Simulation summary

With r²SCAN, we obtain for Ta5Rh in P4/mmm, #123 (under biaxial strain of -2% in the (001) plane) an out-of-plane strain ε⊥ for the (001) orientation of 2.511 %.